r2SCAN+rVV10 predicts that TiO$_2$(112) [I4$_1$/amd]/AlInP$_2$(100) [P-4m2] [zincblende (110)], coincidence cell 2 has a separation work of 1.02 J/m2, a minimum interfacial distance of 1.67 Å and an interfacial dipole of 0.488 eV.
r2SCAN+rVV10 gives TiC(100) [Fm-3m]/Pt(100) [Fm-3m] a separation work of 3.79 J/m2, a minimum interfacial distance of 2.07 Å and a ΔΦ (film relative to the substrate) of -1.18 eV.
r2SCAN+rVV10 gives SiTe$_2$(01-11) [P-3m1]/CuAl(10-1) [C2/m] a separation work of 0.83 J/m2, a minimum interfacial distance of 2.38 Å and a ΔΦ (film relative to the substrate) of -0.07 eV.
r2SCAN+rVV10 gives HoTe(100) [Fm-3m]/Bi$_2$Se$_3$O$_{10}$(110) [C2/c] (remark: this method failed a lab check: work of separation) a separation work of 1.14 J/m2.
r2SCAN+rVV10 gives Bi$_4$Se$_3$(0001) [R-3m]/Fe(110) [Im-3m] a separation work of 2.07 J/m2, a minimum interfacial distance of 2.33 Å and a ΔΦ (film relative to the substrate) of 0.03 eV.
r2SCAN+rVV10 gives Mn$_2$Au(110) [I4/mmm]/RbSmSe$_2$(10-14) [R-3m] (remark: this method failed a lab check: work of separation) a separation work of 0.876 J/m2.
r2SCAN+rVV10 predicts that MoTe$_2$(001) [P2$_1$/m]/HfRu(110) [Pm-3m] has a separation work of 1.80 J/m2, a minimum interfacial distance of 2.53 Å and a ΔΦ (film relative to the substrate) of 0.199 eV.
r2SCAN+rVV10 gives ZnS(110) [F-43m]/CuBr(110) [F-43m] a separation work of 0.84 J/m2, a minimum distance across the interface of 2.19 Å and an interfacial dipole of -0.11 eV.